formula; symmetry; theory; result
BaAl₂Se₄; Cccm; r2SCAN+rVV10; "mean Bader charge (Ba) 1.51 e; mean Bader charge (Al) 2.23 e; mean Bader charge (Se) -1.50 e"
ZrTaC; C2/m; DFT-r2SCAN; "wavelength (dip in reflectance) 420 nm; reflectance (dip in reflectance) 39 %"
MgZrPd₂Sb₂; I4̄2d; DFT-r2SCAN; "bulk over shear modulus 2.25; longitudinal sound speed 4.80 km/s; transverse sound speed 2.54 km/s; mean sound speed 2.84 km/s; Debye temperature 305 K; minimum lattice thermal conductivity 0.72 W/(m K)"
V₂RhPt₅; Pbam; DFT-r2SCAN; "plasma frequency 3.79 eV; rms Fermi velocity 2.96 ×10⁵ m/s; resistivity times mean free path 11.8 ×10⁻¹⁶ Ω m²; lowest plasma frequency 3.64 eV; highest plasma frequency 3.95 eV; resistivity times mean free path along best axis 10.8 ×10⁻¹⁶ Ω m²"